DFT results

When Na2BrCl (space group Cmmm) is calculated with HSE, the cell volume is 547.1 Å³, the number of formula units Z is 4 and the volume per atom is 34.20 Å³. We ran optB88-vdW on ZnBeTe2 (space group Pmc21) and found that its cell volume (Z = 2) is 207.1 Å³. We ran r²SCAN on Be2SrF6 (space group Fmm2) and found that its cell volume is 418.0 Å³, its number of atoms in the cell is 36 and its volume per atom is 11.61 Å³. When ordered Hf0.5Ti0.5NbGe4 (space group C222) is calculated with GGA-PBE, the cell volume is 401.8 Å³ and the number of atoms in the cell is 24. When Cr5Li4F30 (space group P-1) is calculated with r2SCAN+U+rVV10, the cell volume is 435.6 Å³ and the number of atoms in the cell is 39. We ran r²SCAN on WYN3 (space group R-3) and found that its cell volume (hexagonal axes, Z = 6) is 384.3 Å³. We ran r²SCAN on VMnRuGa (space group F-43m) and found that its cell volume (Z = 4) is 212.8 Å³ and its volume per atom is 13.30 Å³. We ran LDA on AlAgZr (space group P-6m2) and found that its cell volume (3 atoms) is 53.29 Å³. We ran r²SCAN on Zn2PtTa5 (space group P-4m2) and found that its cell volume is 132.4 Å³ and its number of atoms in the cell is 8. When GaAl2Pt9 (space group P-3m1) is calculated with HSE12s, the cell volume is 175.1 Å³, the number of atoms in the cell is 12 and the volume per atom is 14.59 Å³. We ran r2SCAN+rVV10 on alpha-ZrNBr and found that its cell volume (Z = 2) is 128.9 Å³. We ran GGA-PBEsol on Cd3Mn (space group P4/mmm) and found that its cell volume is 73.75 Å³, its number of atoms in the cell is 4 and its volume per atom is 18.44 Å³. We ran r2SCAN+SOC on WSiC2 (space group R3m) and found that its cell volume (hexagonal axes, 12 atoms) is 139.3 Å³. We ran BEEF-vdW on Ba2AgPF2 (space group P63/mmc) and found that its cell volume is 289.1 Å³, its number of formula units Z is 2 and its volume per atom is 24.09 Å³. We ran GGA-PBEsol on CdBaH4 (space group P21/m) and found that its cell volume (12 atoms) is 172.1 Å³. When ZnCdSe2 (space group R3m) is calculated with Stillinger-Weber (force field), the cell volume (hexagonal axes) is 300.9 Å³ and the number of formula units Z is 3. When AlZr3C2 MAX phase (space group P63/mmc) is calculated with HISS, the cell volume (12 atoms) is 189.2 Å³. We ran PBEsol+D3 on ordered HgGe0.5Si0.5As2 (space group I-4) and found that its cell volume (16 atoms) is 382.8 Å³. We ran r2SCAN+D3(BJ) on ordered Ta0.75Nb0.25Se0.25S2.75 (space group Pm) and found that its cell volume (16 atoms) is 301.9 Å³. We ran SOGGA on Ca6La3SrBaK (space group I4mm) and found that its cell volume (24 atoms) is 1036 Å³. When AuPtCa2 (space group Amm2) is calculated with CHGNet 0.3.0 (machine-learned potential), the cell volume is 196.9 Å³ and the number of atoms in the cell is 8. We ran revPBE+D3(BJ) on Bi2Te3 (space group R-3m) and found that its cell volume (hexagonal axes) is 495.0 Å³, its number of formula units Z is 3 and its volume per atom is 33.00 Å³. When BiCo2Mn4 (space group Cmcm) is calculated with r²SCAN, the cell volume is 463.4 Å³ and the number of formula units Z is 4. When Ni2Ru4Sc3Hf3 (space group I4/mmm) is calculated with vdW-DF2, the cell volume is 420.2 Å³, the number of atoms in the cell is 24 and the volume per atom is 17.51 Å³. When 4H-ZnSe (space group P63mc) is calculated with MACE-MPA-0 (machine-learned potential), the cell volume is 190.2 Å³ and the number of atoms in the cell is 8. We ran PET-OMat-S+D3(BJ) (machine-learned potential) on ordered In0.125Ga0.875As (space group R3m) and found that its cell volume (hexagonal axes, 48 atoms) is 1135 Å³. When ordered In0.5Al0.5As0.5Sb0.5 (space group Pm) is calculated with PET-OMat-S+D3(BJ) (machine-learned potential), the cell volume is 229.0 Å³ and the number of atoms in the cell is 8. We ran r²SCAN on ZnInAsTe (space group R3m) and found that its cell volume (hexagonal axes) is 343.1 Å³ and its number of formula units Z is 3. When UNH (space group R-3m) is calculated with r²SCAN, the cell volume (hexagonal axes, 18 atoms) is 235.6 Å³ and the volume per atom is 13.09 Å³. When sulvanite-type NbCu3Te4 is calculated with r2SCANh, the cell volume (8 atoms) is 213.1 Å³. When RhPt2 (space group P-3m1) is calculated with PET-OMAD-S (machine-learned potential), the cell volume (Z = 1) is 43.48 Å³ and the volume per atom is 14.49 Å³. When LaZnAl (space group P63mc) is calculated with r²SCAN, the cell volume (Z = 2) is 143.5 Å³ and the volume per atom is 23.92 Å³.